{"compound": "MoSrN3", "space_group": "P1", "system": "Si_N center, crystallographic site 1a located at 0.65, 0.38, 0.68", "method": "r2SCAN with HSE06 band edges", "unpaired electron count at charge +3": 0.00, "unpaired electron count at charge +2": 1, "unpaired electron count at charge +1": 0.00}
{"compound": "potassium strontium hexanitrocuprate(II)", "space_group": "Fmmm", "method": "r2SCAN+U", "average QTAIM charge of K [e]": 0.92, "average QTAIM charge of Sr [e]": 1.67, "average QTAIM charge of Cu [e]": 1.08, "average QTAIM charge of N [e]": 0.47, "average QTAIM charge of O [e]": -0.62}
{"compound": "Al3IrSc4", "space_group": "Pmmm", "system": "Mössbauer hyperfine parameters of 193Ir", "method": "r²SCAN", "δIS (Ir, rel. to Ir metal) [mm/s]": 1.45}
{"compound": "HfCrKS4", "space_group": "P2/m", "method": "r²SCAN", "average QTAIM charge of K [e]": 0.84, "average QTAIM charge of Cr [e]": 1.41, "average QTAIM charge of Hf [e]": 2.28, "average QTAIM charge of S [e]": -1.13}
{"compound": "Ag2Pt3Pd", "space_group": "P-3m1", "method": "r²SCAN", "Drude plasma frequency [eV]": 6.37, "Fermi velocity vF (rms) [×10⁵ m/s]": 6.27, "product of resistivity and mean free path [×10⁻¹⁶ Ω m²]": 8.46, "min. plasma freq. [eV]": 3.69, "ωp,max [eV]": 7.35, "product of bulk resistivity and mean free path (ρ0λ) along the optimal axis [×10⁻¹⁶ Ω m²]": 6.37}
{"compound": "MgLi2GeTe4", "space_group": "I-4", "method": "HSE", "computed smallest direct gap [eV]": 2.15, "computed band gap including spin-orbit coupling [eV]": 1.69, "density ρ [g cm⁻³]": 4.12, "formation energy with respect to competing phases [meV per atom]": 4}
{"compound": "AlMnN2", "space_group": "I-42d", "method": "r²SCAN", "elastic shear modulus [GPa]": 78, "Young's modulus [GPa]": 205}
{"compound": "Be2MgTe3", "space_group": "Cc", "method": "r²SCAN", "ε∞ (r2SCAN)": 6.27}
{"compound": "CaxSr1−xV4O9 (x = 0.625)", "space_group": "P4/n", "system": "random solid solution", "method": "r2SCAN+U", "heat of formation [eV/atom]": -2.65}
{"compound": "ruthenium tetraphosphide", "space_group": "C222_1", "system": "keeping the FeP4 lattice", "method": "HSE", "mean nearest-neighbour distance [angstrom]": 2.145, "mean bond length between the Ru site and its 6 nearest neighbours [angstrom]": 2.277}
{"compound": "ordered Ba0.5Sr1.5Ga", "space_group": "Pmc2_1", "method": "r²SCAN", "shortest Sr–Ga bond length [angstrom]": 3.25, "shortest Ba–Ga bond length [angstrom]": 3.50}
{"compound": "Zn6Pd5", "space_group": "Immm", "method": "r²SCAN", "imaginary part of the dielectric constant due to interband transitions at 0.5 eV": 79, "imaginary part of the dielectric constant due to interband transitions at 0.75 eV": 56, "imaginary part of the dielectric constant due to interband transitions at 1 eV": 30, "imaginary part of the dielectric constant due to interband transitions at 1.25 eV": 22, "imaginary part of the dielectric constant due to interband transitions at 1.5 eV": 17, "imaginary part of the dielectric constant due to interband transitions at 2 eV": 10}
{"compound": "Zn6IrRhSr2", "space_group": "R-3m", "method": "r²SCAN", "wavelength at the reflectance minimum [nm]": 540, "reflectance at the dip minimum [%]": 36}
{"compound": "alpha-Pb3V2O8", "space_group": "C2", "method": "r²SCAN", "remark": "signs depend on the cell's orientation", "63 component of the linear electro-optic tensor r [pm/V]": 0.85, "32 component of the linear electro-optic tensor r [pm/V]": -0.34}
{"compound": "SrIn2O4", "space_group": "Pnma", "method": "r2SCAN shifted to the HSE06 gap", "zero-frequency electronic refractive index": 1.98, "ε_inf": 3.90, "real part of the complex refractive index at 589 nm": 2.02, "birefringence in the long-wavelength limit": 0.033, "optical anisotropy Δn (589 nm)": 0.032, "Abbe number (νd)": 29}
{"compound": "Cs2Cu2P6O18·8H2O", "space_group": "P-1", "method": "r²SCAN", "energy separation to the next valence band of the same spin [eV]": 0.12, "energy separation between the spin-up and spin-down valence-band maxima [eV]": 0.56}
{"compound": "C2H6KN4O4P (010)", "space_group": "Fdd2", "system": "outermost layer H (out of NH), subsurface NH (out of NH2), CO, O, H (out of NH2), NH, KP, N (out of NH) and NH2", "method": "r2SCAN+rVV10", "half the trace of the surface stress tensor (tensile positive) [N/m]": -0.2}
{"compound": "Al0.25Hf0.75B2", "space_group": "P6/mmm", "system": "random alloy", "method": "r²SCAN", "mixing enthalpy ΔH_mix [meV per atom]": 49.2, "interaction parameter Ω [eV per shared site]": 0.787, "density ρ [g cm⁻³]": 9.36, "relative excess volume V^E/V_Vegard [%]": 0.9}
{"compound": "Ta5As4 on Si(001)", "method": "r²SCAN", "energy per unit interface area [J/m^2]": 1.30}
{"compound": "K3H2F", "space_group": "I4/mmm", "system": "neutral V_K center (next to 4 F and 2 H), 30-atom supercell, referenced to the pure elements", "method": "AM05", "remark": "doubtful: it includes the strain energy of another functional's geometry", "formation energy E_f [eV]": 3.14}
{"compound": "Cu2O", "space_group": "P43212", "method": "r2SCAN+rVV10", "remark": "doubtful: the gap is so narrow that the bands may be crossed or inverted", "computed lowest direct band-gap energy E_dir [eV]": 0.209, "measured": "Cu2O (Pn-3m): band gap 2.2 eV (direct)"}
{"compound": "Ir2HfSc", "space_group": "I4/mmm", "method": "r²SCAN", "remark": "metallic, and in good metals electrons carry most of the heat", "electronic contribution to the thermal conductivity (WF law, PBEsol, 300 K) [W/(m·K)]": 62, "bulk/shear modulus ratio": 2.55, "longitudinal wave velocity [km s⁻¹]": 4.56, "transverse wave speed cT [km s⁻¹]": 2.31, "average sound speed v_avg [km s⁻¹]": 2.59, "Debye characteristic temperature [K]": 300, "minimum lattice contribution to the thermal conductivity [W/(m·K)]": 0.77}
{"compound": "ordered GeTe0.75Se0.25", "space_group": "R3m", "method": "r2SCAN+rVV10", "magnetic moment [μB per atom]": 0.00}
{"compound": "MnNb2", "space_group": "I4/mcm", "method": "MACE-MPA-0 (machine-learned potential)", "average volume per atom [Å³/atom]": 16.3}
{"compound": "hexagonal YCu5 (11-21) on an olivine-type BeAl2O4 (010) substrate", "method": "r2SCAN+rVV10", "remark": "this method failed a lab check: work of separation", "work of separation [J/m^2]": 1.44}
{"compound": "YGeSi", "space_group": "Cmcm", "method": "HSE", "θD^el [K]": 393.3}
{"compound": "PdY2Ge", "space_group": "Amm2", "method": "r²SCAN", "imaginary part of the dielectric constant due to interband transitions at 3 eV": 8.4, "imaginary part of the dielectric constant due to interband transitions at 5 eV": 9.4}
{"compound": "CISb", "space_group": "Pmmn", "method": "TASK", "effective mass of electrons [m₀]": 1.06}
{"compound": "Sr6N2Te3", "space_group": "I4/mmm", "system": "holes", "method": "HSE06+SOC", "peak thermoelectric power factor per relaxation time at room temperature [×10¹⁰ W/(m K² s)]": 12, "peak thermoelectric power factor per relaxation time at 600 K [×10¹⁰ W/(m K² s)]": 27, "peak thermoelectric power factor per relaxation time at 900 K [×10¹⁰ W/(m K² s)]": 41}
{"compound": "NaBH4", "space_group": "P42/nmc", "system": "electrons", "method": "HSE06+SOC", "peak relaxation-time-normalized power factor at room temperature with S at least 100 μV K⁻¹ in absolute value [×10¹⁰ W/(m K² s)]": 13}
{"compound": "HfSeS", "space_group": "P2_1/m", "method": "r2SCAN+rVV10", "rms displacement of S along the a axis at 298 K [angstrom]": 0.087, "root-mean-square displacement of sulfur atoms along b at 298 K [angstrom]": 0.081, "root-mean-square displacement of sulfur along the c axis at 298 K [angstrom]": 0.095}
{"compound": "C28H26Cu2N6S4", "space_group": "P-1", "method": "HSE", "computed smallest direct gap [eV]": 1.68, "computed band gap including spin-orbit coupling [eV]": 1.66}